When ZnMn₃O₇ in R-3, no. 148 is calculated with r2SCAN + SOC, the orbital contribution to the Mn magnetic moment with spins oriented along the a axis is -0.014 μ_B.
When LaRh2SnSb in P4/nmm is calculated with r2SCAN, the ρ_calc is 8.96 g/cc.
We ran r2SCAN on La₂Mg₄PdAg in Amm2, no. 38 and found that its real relative permittivity (n² − k²) at 633 nm is -11 and its imaginary relative permittivity (2nk) at 633 nm is 21.
When NaCa₂MoF₈ in Cmmm, no. 65 is calculated with HSE06, the theoretical bandgap energy is 4.57 eV.
When Ti2ZrSeTe5 in P3m1 is calculated with rev-vdW-DF2, the formation energy per atom is -0.84 eV per atom.
When Pt3Be on amorphous ZrO2 is calculated with r2SCAN with HSE06 band edges (remark: a learned potential made the glass; doubtful), the p-type barrier height is 2.95 eV.
When BaCuSbSe₃ in P2₁/m, no. 11 is calculated with PBEsol (remark: without LO-TO splitting), the ω_max(Γ) is 186 cm-1.
When Ag₄ScF₇ in C2/m, no. 12 is calculated with r2SCAN, the d_NN(Sc–F) is 1.99 angstrom and the d_NN(Ag–F) is 2.26 angstrom.
When W3GaC2 in P63/mmc is calculated with PET-OMat-S (machine-learned potential), the wavenumber of the lowest-lying optical phonon at the Brillouin zone centre (negative if imaginary) is 39.63 cm-1.
We ran r2SCAN on Ce₂BeSiC in P2₁/m, no. 11 and found that its atomic volume is 19.4 Å3/atom.
We ran r2SCAN+rVV10 on a neutral cadmium vacancy (V_Cd) in HgCdS₂ in Pna2₁, no. 33 (Cd-rich) and found that its change in total magnetic moment is 0.0 μ_B.
When W₃MoFe₈ in P3m1, no. 156 is calculated with r2SCAN, the density of electronic states at ε_F is 0.67 per eV per atom.